* tetragonal TlBC4N4 [I41/a]: HSE06 theoretical least direct gap 6.26 eV, theoretical band gap with spin-orbit coupling 5.94 eV, theoretical least direct gap with spin-orbit coupling 6.00 eV
* tetragonal Na5Y4Si4O16F [I-4]: HSE06 theoretical least direct gap 6.73 eV, theoretical band gap with spin-orbit coupling 6.69 eV
* trigonal NaTl(BF4)2 [P-3]: r²SCAN theoretical least direct gap 6.90 eV, theoretical band gap with spin-orbit coupling 6.34 eV
* orthorhombic Ba5Mg2Sb5F [Cmcm]: r²SCAN+rVV10 theoretical least direct gap 0.09 eV, theoretical band gap with spin-orbit coupling 0.00 eV
* orthorhombic Cm4O3Br4 [Pmm2]: r²SCAN+rVV10 theoretical least direct gap 0.96 eV
* rhombohedral Ca3Y3ScAl6Sn3O24 [R-3c]: HSE06 theoretical least direct gap 4.94 eV, theoretical band gap with spin-orbit coupling 4.94 eV
* trigonal RbU(PO4)2 [P-3m1]: HSE06 theoretical least direct gap 4.03 eV
* HoH3 [P-3c1]: HSE06 (remark: 4f levels left out) theoretical least direct gap 0.18 eV
* triclinic Rb2Ni2USe4 [P-1]: HSE06 theoretical least direct gap 1.66 eV
* xenotime HoPO4: HSE06 (remark: 4f levels left out) theoretical least direct gap 8.12 eV
* tetragonal KTbTe4 [P4/nbm]: HSE06 (remark: 4f levels left out) theoretical least direct gap 1.64 eV
* TlIO3 [R3m]: HSE06 theoretical least direct gap 3.80 eV, theoretical band gap with spin-orbit coupling 3.54 eV, theoretical least direct gap with spin-orbit coupling 3.55 eV